Computed values

Bi12ZnO20 sillenite | r²SCAN (remark: the magnetic order is undecided) | magnetic moment: 1.56 μB per formula unit
LiLuMo2O8 in I-4 | r²SCAN | net moment: 0.00 μB/formula unit
LaLuI6 in R3 | HSE06 | net moment: 0.00 μB/formula unit
YPtP in P63/mmc | r2SCAN+rVV10 | total magnetization: 0.00 μB per formula unit
KAl2SbO6 in C2/m | r2SCAN+rVV10 | net magnetic moment per f.u.: 0.00 μ_B
L12 Ni3Pt in Pm-3m | r²SCAN | net magnetic moment: 2.85 μB/formula unit
Fe2RuCl6 in C2/m | r2SCAN+rVV10 | total magnetic moment: 0.00 μB/formula unit
BaRhN in P4/mmm | PBE+D3 | total magnetic moment: 0.00 μB per formula unit
Ca2Hf5O12 in C2 | HSE06 | magnetic moment per formula unit: 0.00 μB
Cu3VO4 in I-42m | r2SCAN+U+rVV10 | total magnetic moment per formula unit: 0.00 μB
Hf2NbIn in Fm-3m | r2SCAN+rVV10 | total magnetic moment: 0.00 μB per formula unit
USn3 in Pm-3m | PBEsol+SOC (remark: not the ground state; doubtful) | total magnetic moment per formula unit: 0.87 μB
Ba2MnTeO6 in P4/mmm | PBEsol (remark: another spin order may be lower) | magnetic moment: 3.56 μB/formula unit
MnFeAl4 in P4/mmm | r²SCAN | total magnetization: 0.00 μB per formula unit
Cs3KCo2Br8 in P-3m1 | r2SCAN+U+rVV10 | total spin moment: 0.00 μB per formula unit
MgSnSe in P-3m1 | r2SCAN+rVV10 | magnetic moment: 0.00 μB per formula unit
BeAu2O4 in P4/nmm | r2SCAN+rVV10 | total magnetization: 0.00 μB per formula unit
Zr3As in I4/mmm | r²SCAN | net magnetic moment per f.u.: 0.67 μ_B
TaCoNiTi in F-43m | r2SCAN+SOC | total magnetic moment: 3.33 μB/formula unit
CuAsSe in Pbcn | r²SCAN | magnetic moment per formula unit: 0.00 μB
gamma′-Ni3Al in Pm-3m | WC (remark: doubtful: the smearing may have much effect on the result) | magnetic moment per formula unit: 0.64 μB
KBaCaTaO5 in P4/nmm | PBE | net magnetic moment: 0.00 μB/formula unit
WSiO4 in C2/m | r²SCAN | total magnetic moment per formula unit: 0.00 μB
Ca2PdVO5 in P-1 | r²SCAN (remark: another spin order may be lower) | total spin moment: 0.56 μB/formula unit